{"compound": "RbK2TbV2O8", "space_group": "P-3m1, no. 164", "method": "r2SCAN", "remark": "4f levels left out", "energy above hull [meV/atom]": 0.0, "density [g/cm³]": 3.91}
{"compound": "Cu2S", "space_group": "R-3m", "method": "r2SCAN", "energy above hull [meV/atom]": 76, "cohesive energy [eV/atom]": 3.73, "density [g/cm³]": 4.40, "experimental value": "Cu2S (chalcocite, orthorhombic): density 5.76 g/cm³; Cu2S (phase not stated): cohesive energy 3.55 eV per atom (heats of formation)"}
{"compound": "PuNb2O8", "space_group": "C2/m, no. 12", "method": "r2SCAN+U", "energy above hull [meV/atom]": 47, "density [g/cm³]": 6.70}
{"compound": "HgCdGeSe4", "space_group": "I-4, no. 82", "method": "r2SCAN+rVV10", "energy above hull [meV/atom]": 0.0, "cohesive energy [eV/atom]": 2.84, "density [g/cm³]": 6.30, "formation energy with spin-orbit coupling [eV/atom]": -0.421}
{"compound": "K2AuTlO", "space_group": "P21/m, no. 11", "method": "r2SCAN+rVV10", "energy above hull [meV/atom]": 112, "cohesive energy [eV/atom]": 2.87, "density [g/cm³]": 5.97, "formation energy with spin-orbit coupling [eV/atom]": -0.674}
{"compound": "MgCoMn3O8", "space_group": "C2/m", "method": "r2SCAN+U", "energy above hull [meV/atom]": 80, "density [g/cm³]": 4.47}
{"compound": "iridarsenite (IrAs2)", "method": "r2SCAN", "energy above hull [meV/atom]": 0.0, "cohesive energy [eV/atom]": 4.84, "density [g/cm³]": 10.73, "formation energy with spin-orbit coupling [eV/atom]": -0.546, "experimental value": "density 10.92 g/cm³ (arsenopyrite, 298 K)"}
{"compound": "Sm(CN2)Cl", "space_group": "P21/m, no. 11", "method": "r2SCAN", "remark": "4f levels left out", "energy above hull [meV/atom]": 0.0, "density [g/cm³]": 5.05}